Ta7Nb2Pd in #2; DFT (r2SCAN); ρλ along the worst axis: 16.1 ×10⁻¹⁶ Ω m²
YRu2GeP in #107; DFT (r2SCAN); volume: 16.6 Å3/atom